Computed values

AgBO2 (C2/c) was studied in r2SCAN+rVV10, where its energy above hull equals 87 meV/atom, its cohesive energy equals 5.42 eV/atom and its density equals 5.24 g/cm³.

mcconnellite (CuCrO2) was studied in r2SCAN+U, where its energy above hull equals 0.0 meV/atom and its density equals 5.62 g/cm³.

SrTa2V2O11 (Cm) was studied in r²SCAN, where its energy above hull equals 0.0 meV/atom, its cohesive energy equals 6.61 eV/atom, its density equals 5.09 g/cm³ and its formation energy with spin-orbit coupling equals -2.968 eV/atom.

CaAl4Te7 (Pmn21) was studied in r2SCAN+rVV10, where its energy above hull equals 59 meV/atom, its cohesive energy equals 3.59 eV/atom, its density equals 4.19 g/cm³ and its formation energy with spin-orbit coupling equals -0.690 eV/atom.

Within r2SCAN+rVV10, BaMnPuSe4 (P2_1/m) is found to have an energy above hull of 58 meV/atom, a cohesive energy of 4.50 eV/atom, a density of 6.62 g/cm³ and a formation energy with spin-orbit coupling of -1.604 eV/atom.

Within r²SCAN, YTi2O5 (Pmmn) is found to have an energy above hull of 74 meV/atom, a cohesive energy of 6.89 eV/atom and a density of 4.32 g/cm³.

CuV3(PO4)4 (Pm) was studied in r2SCAN+U, where its energy above hull equals 38 meV/atom and its density equals 3.60 g/cm³.

CsRbAuAs (P2_1/m) was studied in r2SCAN+rVV10, where its energy above hull equals 1 meV/atom, its cohesive energy equals 2.72 eV/atom, its density equals 6.04 g/cm³ and its formation energy with spin-orbit coupling equals -0.597 eV/atom.

Mg3MnS4 (P2/c) was studied in r²SCAN, where its energy above hull equals 19 meV/atom, its cohesive energy equals 4.04 eV/atom and its density equals 3.02 g/cm³.

BaAg2SiS4 (I222) was studied in r²SCAN, where its energy above hull equals 0.0 meV/atom, its cohesive energy equals 4.10 eV/atom and its density equals 4.56 g/cm³.

Within r²SCAN, Rb2Zn3(P2O7)2 (P2_1) is found to have an energy above hull of 0.0 meV/atom, a cohesive energy of 4.87 eV/atom and a density of 3.44 g/cm³.

Within r2SCAN+rVV10, Rb2NdPuTe4 (P2/m) (remark: 4f levels left out) is found to have an energy above hull of 0.0 meV/atom, a density of 5.73 g/cm³ and a net moment without 4f moments of 0.00 μB per formula unit.

RbK3Zn2H8 (P-3m1) was studied in r²SCAN, where its energy above hull equals 53 meV/atom, its cohesive energy equals 2.05 eV/atom and its density equals 2.16 g/cm³.

beta-Hg2MoO4 (P21/c) was studied in r2SCAN+rVV10, where its energy above hull equals 20 meV/atom, its cohesive energy equals 4.08 eV/atom, its density equals 7.67 g/cm³ and its formation energy with spin-orbit coupling equals -1.374 eV/atom.

Within r²SCAN, KAgMgF4 (I4mm) is found to have an energy above hull of 58 meV/atom, a cohesive energy of 4.11 eV/atom and a density of 4.24 g/cm³.

Within r2SCAN+U, Sr2CoMoO6 (C2/m) is found to have an energy above hull of 0.0 meV/atom and a density of 5.71 g/cm³.

Tl2In2TeSe3 (Fmm2) was studied in r2SCAN+rVV10, where its energy above hull equals 11 meV/atom, its cohesive energy equals 3.18 eV/atom, its density equals 7.13 g/cm³ and its formation energy with spin-orbit coupling equals -0.569 eV/atom.

Within r2SCAN+U, CaWF6 (R-3) is found to have an energy above hull of 0.0 meV/atom and a density of 4.23 g/cm³.

Within r²SCAN, lautarite Ca(IO3)2 (P21/c) is found to have an energy above hull of 0.0 meV/atom, a cohesive energy of 3.52 eV/atom, a density of 4.56 g/cm³ and a formation energy with spin-orbit coupling of -1.104 eV/atom. Measurements on it find a density of 4.519 g/cm³ (lautarite) and a formation enthalpy of -1002.5 kJ/mol, or -1.1545 eV/atom (single crystal, 298 K).

Within r²SCAN, cubic BaTiO3 (Pm-3m) is found to have an energy above hull of 9 meV/atom, a cohesive energy of 6.45 eV/atom and a density of 6.08 g/cm³. In experiments on BaTiO3 (Pm-3m), the density is 6 g/cm³ (cubic perovskite, approximate).

BaHgGeSe4 (Ama2) was studied in r2SCAN+rVV10, where its energy above hull equals 0.0 meV/atom, its cohesive energy equals 3.50 eV/atom, its density equals 5.77 g/cm³ and its formation energy with spin-orbit coupling equals -0.956 eV/atom. Experimentally, it has a density of 5.812 g/cm³ (orthorhombic, 153 K, calculated from lattice parameters, X-ray).

Within r2SCAN+rVV10, C12H6Br2Cu2FeN8 (C2/c) is found to have an energy above hull of 336 meV/atom, a cohesive energy of 5.07 eV/atom and a density of 2.55 g/cm³.

Within r2SCAN+rVV10, Ca2PbHgCl8 (P2/m) is found to have an energy above hull of 47 meV/atom, a cohesive energy of 3.50 eV/atom, a density of 3.83 g/cm³ and a formation energy with spin-orbit coupling of -1.904 eV/atom.

AgPd2F6 (C2/m) was studied in r²SCAN, where its energy above hull equals 104 meV/atom, its cohesive energy equals 3.14 eV/atom and its density equals 4.77 g/cm³.

YTa3O9 (Pnma) was studied in r²SCAN, where its energy above hull equals 13 meV/atom, its cohesive energy equals 7.42 eV/atom, its density equals 8.51 g/cm³ and its formation energy with spin-orbit coupling equals -3.295 eV/atom.

Within r²SCAN, MgHgSi2P4 (I-4) is found to have an energy above hull of 0.0 meV/atom, a cohesive energy of 3.46 eV/atom, a density of 4.01 g/cm³ and a formation energy with spin-orbit coupling of -0.339 eV/atom.

FrLiMgTe2 (I-4m2) was studied in r2SCAN+rVV10, where its energy above hull equals 0.0 meV/atom, its density equals 4.99 g/cm³ and its formation energy with spin-orbit coupling equals -1.242 eV/atom.

β-LiVO(AsO4) was studied in r2SCAN+U, where its energy above hull equals 0.0 meV/atom and its density equals 3.89 g/cm³.

Within r²SCAN, Sr2AuScO6 (Fm-3m) is found to have an energy above hull of 36 meV/atom, a cohesive energy of 5.11 eV/atom, a density of 6.59 g/cm³ and a formation energy with spin-orbit coupling of -2.329 eV/atom.

Yb(OH)2Cl (Pnma) was studied in r2SCAN+rVV10, where its energy above hull equals 0.0 meV/atom, its cohesive energy equals 4.48 eV/atom, its density equals 5.95 g/cm³ and its formation energy with spin-orbit coupling equals -2.178 eV/atom.

BaRhF6 (Fm-3m) was studied in r²SCAN, where its energy above hull equals 95 meV/atom, its cohesive energy equals 4.26 eV/atom and its density equals 3.25 g/cm³.

TlSrTiCl6 (Cc) was studied in r2SCAN+U+rVV10, where its energy above hull equals 36 meV/atom, its density equals 3.97 g/cm³ and its formation energy with spin-orbit coupling equals -2.015 eV/atom.